Simulation summary

Q: What does r2SCAN give for ZrTi3Co2 (Cmcm, orthorhombic) (remark: metallic, and in good metals electrons carry most of the heat)?
A: The K/G is 4.09, the longitudinal wave velocity is 5.47 km s⁻¹, the speed of sound (transverse waves) is 2.35 km s⁻¹, the mean acoustic wave velocity is 2.66 km s⁻¹, the Debye temp. is 316 K and the minimum lattice thermal conductivity is 0.91 W/m-K.